Compound & Space group & System & Method & Formation energy of the dopant with the Fermi level at midgap [eV] \\
\hline
magnesium palladium hafnium bromide (Mg$_6$Pd$_5$HfBr$_{36}$) & P321 & Li-for-Mg substitution & the study of a defect (r2SCAN+rVV10, against HSE06's band edges, with one trapped carrier's self-interaction removed) & 0.89 \\